First-principles data

r²SCAN predicts that NASICON-type CaZr4(PO4)6 has a density-of-states mass of conduction electrons of 12 m_e, an effective conduction band density of states (300 K) of 1e+21 cm^-3, a CB1–CB2 separation of 0.04 eV, a hole effective mass mh* of 6.0 m_e, a hole DOS effective mass of 5.9 m_e and a VB effective density of states at 300 K of 3.6e+20 cm^-3.